orthorhombic AuCuRhSc in Pmmm was studied in DFT-r2SCAN, where its (ρλ)_max (worst transport axis) equals 35.2 ×10⁻¹⁶ Ω m².
Within DFT-r2SCAN, tetragonal TaTi2P2 in P4/mbm is found to have a (ρλ)_max (worst transport axis) of 16.6 ×10⁻¹⁶ Ω m².